Simulation summary

We ran PET-MAD-S 1.6 (machine-learned potential) on the yttrium indium scandium nitride YInSc2N4 [Pmm2] and found that its volume of the unit cell (8 atoms) is 100.1 Å³ and its volume per atom is 12.51 Å³.
When La2Ru2GeSi [P4mm] is calculated with r2SCAN+SOC, the volume of the unit cell is 131.3 Å³ and the number of formula units Z is 1.
We ran PET-OMat-S+D3(BJ) (machine-learned potential) on Mg3Pb3Se5Te [P3m1] and found that its volume of the unit cell (12 atoms) is 392.8 Å³.
When LaOF [P4/nmm] is calculated with GGA-PBEsol, the volume of the unit cell is 83.19 Å³ and the number of formula units Z is 2.
When Ge2TeS [P21/m] is calculated with r²SCAN, the volume of the unit cell is 212.1 Å³, the number of formula units Z is 2 and the volume per atom is 26.51 Å³.
When Ga4AsBi3 [I-42m] is calculated with r²SCAN, the volume of the unit cell is 471.0 Å³ and the number of formula units Z is 2.
We ran MS2 on SrGeSSe [P4/mmm] and found that its volume of the unit cell (4 atoms) is 102.4 Å³ and its volume per atom is 25.61 Å³.
When the niobium carbide NbC [P63/mmc] is calculated with GGA-PBEsol, the volume of the unit cell is 43.90 Å³ and the number of formula units Z is 2.
We ran r²SCAN on L11 PtCu [R-3m] and found that its volume of the unit cell (hexagonal axes, 6 atoms) is 81.74 Å³.
When Cs2CuCl3Br [I4mm] is calculated with r²SCAN, the volume of the unit cell is 439.7 Å³, the number of formula units Z is 2 and the volume per atom is 31.41 Å³.
We ran GGA-PBEsol on cubic SrHfO3 [Pm-3m] and found that its volume of the unit cell is 68.71 Å³ and its number of atoms in the cell is 5.
We ran PET-OMat-S (machine-learned potential) on Hf2Mn intermetallic [I4/mmm] and found that its volume of the unit cell (6 atoms) is 107.6 Å³.